DFT results

the study of a defect (r2SCAN+rVV10, along one configuration coordinate) run on tetragonal Cd2SnSiAs4 (I-4), point defect Ge_{As} finished: defect's Huang-Rhys factor = 6.0, room-temperature width of the acceptor's emission band = 0.21 eV